DFT results

rhombohedral TlTbS₂ [R3̄m, no. 166], CB electrons
functional: HSE06 hybrid DFT
maximum power factor per unit relaxation time (PF/τ) at room temperature: 20 ×10¹⁰ W/(m K² s)
maximum power factor per unit relaxation time (PF/τ) at 600 K: 65 ×10¹⁰ W/(m K² s)
maximum power factor per unit relaxation time (PF/τ) at 900 K: 110 ×10¹⁰ W/(m K² s)

orthorhombic Cu₃VTe₂S₂ [Cmm2, no. 35]
functional: r2SCAN meta-GGA
incompressibility: 41 GPa

rhombohedral BaSrTeS [R3m, no. 160]
functional: HSE06+D3
mean atomic volume: 33.2 Å³/atom

tetragonal LaAuGe₃ [I4mm, no. 107]
functional: r2SCAN meta-GGA
formation energy per atom: -0.48 eV per atom